| Compound | Symmetry | Theory | Result |
|---|---|---|---|
| Mn$_{2}$NiAuSb$_{2}$ | No. 156 | r2SCAN | unit cell volume 115.7 Å³; number of formula units Z 1; volume per atom 19.29 Å³ |
| AuGaSTe | No. 156 | LDA | unit cell volume (Z = 2) 197.7 Å³ |
| Cs$_{3}$Rb$_{2}$CuSb$_{2}$ | No. 166 | PBEsol | unit cell volume (hexagonal axes, Z = 3) 971.3 Å³ |
| YCo2Si4 | R-3m | r2SCAN | unit cell volume (hexagonal axes) 303.0 Å³; number of atoms in the cell 21 |
| TiFe$_{4}$Ga$_{8}$ | No. 139 | r2SCAN | unit cell volume 367.6 Å³; number of atoms in the cell 26 |
| Zr2MoMn2Fe | Cmcm | r2SCAN | unit cell volume (24 atoms) 391.4 Å³ |
| Mn$_{4}$Pt$_{15}$Ga | No. 123 | r2SCAN | unit cell volume (Z = 1) 298.8 Å³ |
| NiAl2Cr3S8 | R3m | r2SCAN | unit cell volume (hexagonal axes, Z = 3) 728.3 Å³ |
| WN | No. 186 | rVV10 | unit cell volume (4 atoms) 48.48 Å³ |
| Mg$_{2}$GeSiN$_{4}$ | No. 31 | r2SCAN+D3(BJ)-ATM | unit cell volume 176.5 Å³; number of formula units Z 2 |
| BaHgO$_{2}$ | No. 166 | r2SCAN | unit cell volume (hexagonal axes) 286.0 Å³; number of formula units Z 3 |
| thiourea (CH4N2S) | Pnma | r2SCAN+D3(BJ) | unit cell volume 334.4 Å³; number of atoms in the cell 32; volume per atom 10.45 Å³ |